rhombohedral SnZnAu₄Mg₂ (R-3m, rhombohedral), Sn-119 Mossbauer data by r²SCAN => Sn isomer shift relative to CaSnO₃ or SnO₂ 2.15 mm/s, quadrupolar splitting for Sn -0.43 mm/s, V_zz(Sn) 5.20 ×10²¹ V/m², η_Q(Sn) 0.00
tetragonal SnPd₂LaP (P4/nmm, tetragonal), Sn-119 Mossbauer data by r²SCAN => Sn isomer shift relative to CaSnO₃ or SnO₂ 1.83 mm/s, quadrupolar splitting for Sn 1.19 mm/s, V_zz(Sn) -14.3 ×10²¹ V/m², η_Q(Sn) 0.00
cubic Sn₄Co₄Ca₃ (I-43m, cubic), Sn-119 Mossbauer data by r²SCAN => Sn isomer shift relative to CaSnO₃ or SnO₂ 1.82 mm/s, quadrupolar splitting for Sn 1.67 mm/s, V_zz(Sn) -20.2 ×10²¹ V/m², η_Q(Sn) 0.00
NASICON-type Ti₄SnP₆O₂₄, Sn-119 Mossbauer data by r²SCAN => Sn isomer shift relative to CaSnO₃ or SnO₂ 4.53 mm/s, quadrupolar splitting for Sn 0.80 mm/s, V_zz(Sn) -9.60 ×10²¹ V/m², η_Q(Sn) 0.00
tetragonal Sn₂CaSb (P4/mmm, tetragonal), Sn-119 Mossbauer data by r2SCAN+rVV10 => Sn isomer shift relative to CaSnO₃ or SnO₂ 2.70 mm/s, quadrupolar splitting for Sn 1.05 mm/s, V_zz(Sn) -11.3 ×10²¹ V/m², η_Q(Sn) 0.87
orthorhombic Sn₂CuBaS₄ (Cmcm, orthorhombic), Sn-119 Mossbauer data by r²SCAN => Sn isomer shift relative to CaSnO₃ or SnO₂ 3.36 mm/s, quadrupolar splitting for Sn 0.25 mm/s, V_zz(Sn) -2.96 ×10²¹ V/m², η_Q(Sn) 0.46
cubic SnAg₆Ba₁₂ (Im-3, cubic), Sn-119 Mossbauer data by r²SCAN => Sn isomer shift relative to CaSnO₃ or SnO₂ 1.93 mm/s, quadrupolar splitting for Sn 0.00 mm/s
Au6Zn8Sn (R-3), 119Sn Mössbauer spectrum by r²SCAN => Sn isomer shift relative to CaSnO₃ or SnO₂ 1.94 mm/s, quadrupolar splitting for Sn -1.18 mm/s, V_zz(Sn) 14.2 ×10²¹ V/m², η_Q(Sn) 0.00
cubic SnPtV₆ (Pm-3, cubic), Sn-119 Mossbauer data by r²SCAN => Sn isomer shift relative to CaSnO₃ or SnO₂ 1.49 mm/s, quadrupolar splitting for Sn -0.08 mm/s, V_zz(Sn) 0.98 ×10²¹ V/m², η_Q(Sn) 0.00
monoclinic SnRhBa (C2/m, monoclinic), Sn-119 Mossbauer data by r²SCAN => Sn isomer shift relative to CaSnO₃ or SnO₂ 1.92 mm/s, quadrupolar splitting for Sn -1.78 mm/s, V_zz(Sn) 19.0 ×10²¹ V/m², η_Q(Sn) 0.91
CrSn(PO4)2 (P21/m), 119Sn Mössbauer spectrum by r²SCAN => Sn isomer shift relative to CaSnO₃ or SnO₂ 0.00 mm/s, quadrupolar splitting for Sn -0.88 mm/s, V_zz(Sn) 9.92 ×10²¹ V/m², η_Q(Sn) 0.68
orthorhombic SnY (Cmcm, orthorhombic), Sn-119 Mossbauer data by r²SCAN => Sn isomer shift relative to CaSnO₃ or SnO₂ 1.90 mm/s, quadrupolar splitting for Sn 1.32 mm/s, V_zz(Sn) -15.8 ×10²¹ V/m², η_Q(Sn) 0.20